According to GGA-PBEsol, HfZrMo4 [#216] has a volume of the conventional unit cell (24 atoms) of 424.3 Å³ and a volume per atom of 17.68 Å³.
At the r²SCAN level, Rb3MgHg2F9 [P-3m1] shows a volume of the conventional unit cell (Z = 1) of 248.8 Å³.
According to MACE-MPA-0 (machine-learned potential), MnCu2Zn6 [#12] (remark: not the ground state) has a volume of the conventional unit cell (Z = 2) of 248.4 Å³ and a volume per atom of 13.80 Å³.
At the PBE+U level, LaMnSi2O7 [#67] shows a volume of the conventional unit cell (Z = 4) of 521.8 Å³ and a volume per atom of 11.86 Å³.
At the SevenNet-l3i5 (machine-learned potential) level, SrBaHf2O6 [#225] shows a volume of the conventional unit cell of 581.1 Å³, a number of atoms in the cell of 40 and a volume per atom of 14.53 Å³.
According to r²SCAN, La2Co5 [#166] has a volume of the conventional unit cell (hexagonal axes, Z = 3) of 396.7 Å³.
According to GGA-PBE, LiYF4 [Cmcm] has a volume of the conventional unit cell of 337.0 Å³ and a number of formula units Z of 4.
According to r²SCAN, ScRh2In [Fm-3m] has a volume of the conventional unit cell (16 atoms) of 261.2 Å³.